When AgSbF₄ [I4₁md, no. 109] is calculated with r²SCAN, the mh* (ab plane) is 0.47 m₀ and the c-axis hole effective mass is 3.7 m₀. We ran r²SCAN on HoYO₂Te [P2₁/m, no. 11] and found that its effective hole mass parallel to b is 0.21 m₀, its hole effective mass at 5 degrees from the crystallographic c direction is 2.0 m₀ and its mh at 5° to the (100) plane normal is 12 m₀. When KTaS5 [P21/c] is calculated with r²SCAN, the effective hole mass parallel to b is 1.0 m₀, the hole effective mass at 3 degrees from the crystallographic c direction is 5.3 m₀ and the mh at 3° to the (100) plane normal is 44 m₀. We ran r²SCAN on the cesium potassium zinc hydride CsK₃Zn₂H₈ [P3̄m1, no. 164] and found that its mh* (ab plane) is 3.6 m₀ and its c-axis hole effective mass is 4.0 m₀. When C₁₀H₂₁NO₃ [P2₁, no. 4] is calculated with r²SCAN+rVV10, the effective hole mass parallel to b is 43 m₀ and the hole effective mass mh* at 10° to the [101] axis is 48 m₀. When SnTcBr6 [C2/m] is calculated with r²SCAN+rVV10, the hole effective mass mh* at 8° to the [101̄] axis is 0.20 m₀, the hole effective mass mh* at 7° to the [101] axis is 1.0 m₀ and the effective hole mass parallel to b is 11 m₀. When NbS₂Br₂ [P1̄, no. 2] is calculated with r²SCAN+rVV10, the hole effective mass at 3 degrees from the crystallographic c direction is 1.3 m₀, the hole effective mass mh* at 24° to the [110] axis is 5.0 m₀ and the effective mass of holes at 11° to the ac-plane normal is 10 m₀. We ran r²SCAN on NaTl₃(SeO₃)₂ [P3̄m1, no. 164] and found that its mh* (ab plane) is 4.8 m₀ and its c-axis hole effective mass is 0.87 m₀. When the rubidium calcium beryllium sulfide Rb₂CaBe₂S₄ [C2/m, no. 12] is calculated with r²SCAN, the effective hole mass parallel to b is 0.39 m₀, the mh at 2° to the (100) plane normal is 10 m₀ and the hole effective mass at 2 degrees from the crystallographic c direction is 39 m₀. We ran r²SCAN+rVV10 on Y₄Te₃S₄ [C2/m, no. 12] and found that its hole effective mass mh* at 11° to the [101̄] axis is 0.47 m₀, its hole effective mass mh* at 11° to the [101] axis is 0.73 m₀ and its effective hole mass parallel to b is 2.2 m₀. When the cesium rubidium cadmium germanide CsRbCdGe [Amm2, no. 38] is calculated with r²SCAN, the effective hole mass parallel to b is 0.91 m₀, the c-axis hole effective mass is 2.2 m₀ and the a-axis hole mass mh,a is 2.5 m₀. When the lithium terbium dysprosium sulfide Li₃TbDy₂S₆ [C2/m, no. 12] is calculated with r²SCAN, the effective hole mass along the ab-plane normal is 0.45 m₀, the a-axis hole mass mh,a is 2.2 m₀ and the effective hole mass parallel to b is 2.2 m₀.